First-principles data

Q: What does r2SCAN give for Ti4GePN2 (space group P-6m2)?
A: The CIELAB lightness L* is 80, the a* value is 2, the CIE 1976 b* coordinate is 3 and the CIELAB chroma is 3.

Q: What does r2SCAN+rVV10 give for hexagonal Y5Ge3 (0001) with a face-centered cubic palladium (111) overlayer?
A: The interface separation energy is 3.73 J m⁻², the shortest nearest-neighbor distance across the interface is 2.37 Å and the work function difference (Pd minus Y5Ge3) is 2.83 eV.

Task: estimate the r2SCAN result for the largely disordered Ba3Lu–zirconia interface, interfacial oxygen 4.5 nm⁻² (remark: a learned potential made the glass).
Answer: metal work function after separation from the dielectric 2.658 eV

Task: estimate the r2SCAN+rVV10 result for CuZnSn2As4 (space group #82).
Answer: computed bandgap 0.0 eV

Q: What does r2SCAN with the gap of HSE06, with independent particles give for huntite-type SmGa3(BO3)4?
A: The extinction coefficient κ of the film at a wavelength of 193 nm is 0.00 and the film n at 193 nm is 2.03.

Task: estimate the r2SCAN result for RuTiTaO6 (space group #102) (-1% biaxial strain in the (001) plane).
Answer: maximum atom-resolved spin moment 0.822 μB, elastic strain energy 2.554 meV per atom and avg. in-plane stress (+ = tension) -3.424 GPa

Task: estimate the r2SCAN+U result for Na2PuBr6 (space group #58).
Answer: opposite-spin valence band edge below the VBM 0.06 eV and E_CBM(opposite spin) − E_CBM 1.17 eV

Task: estimate the r2SCAN result for CaMnO3 (space group Pnma).
Answer: largest altermagnetic band splitting 0.14 eV, average altermagnetic (AM) splitting of opposite-spin bands 0.019 eV and energy gain of the most stable altermagnetic configuration over the lowest non-altermagnetic one 1.3 meV per magnetic atom

Q: What does PBEsol give for CrHf7N4 (space group Pm)?
A: The shear modulus G is 108 GPa and the elastic modulus is 272 GPa.

Task: estimate the r2SCAN+rVV10 shifted to the HSE06 gap result for TmAlS3 (space group Ama2) (remark: 4f levels left out).
Answer: lowest photon energy with direct absorption coefficient α_dir ≥ 1 μm⁻¹ 3.68 eV, computed E_onset − Eg 0.29 eV, lowest photon energy with direct absorption coefficient α_dir ≥ 10 μm⁻¹ 4.20 eV, direct contribution to the absorption coefficient at 589 nm 0.00 per μm and theoretical maximum power conversion efficiency of a 0.5 μm thick solar cell from direct absorption 0.8 %

Q: What does r2SCAN give for Sc3Sb2Se (space group #12)?
A: The magnetic moment per atom is 0.0 μB per atom.

Task: estimate the HSE06 result for InMnGaF6 (space group #149) (+3% biaxial strain in the (0001) plane, other dimensions held).
Answer: longest F–neighbour distance in the first coordination sphere 2.167 Å

Q: What does r2SCAN give for a (1 1 -1) slab of Ba3Ca2Si2N6 (space group #15) (a half layer of Ca termination above N)?
A: The specific surface energy is 0.8 J m⁻².

Q: What does r2SCAN with HSE06 band edges give for N_S in CuScHfS4 (space group #74) (site 8h at 0 0.01 0.25, in the growth that favours it most)?
A: The formation energy at the VBM for charge state 0 is 1.80 eV and the formation energy at the VBM for charge state -1 is 1.82 eV.

Q: What does r2SCAN+rVV10 give for orthorhombic AlInN2 (010) [wurtzite (10-10)] with a cubic Ba3SnO (100) overlayer?
A: The shortest nearest-neighbor distance across the interface is 2.51 Å and the potential step due to the interface dipole is -2.11 eV.

Task: estimate the r2SCAN+rVV10 result for P3221 SiO2(10-10) on R-3c Fe2O3(01-12).
Answer: shortest nearest-neighbor distance across the interface 1.63 Å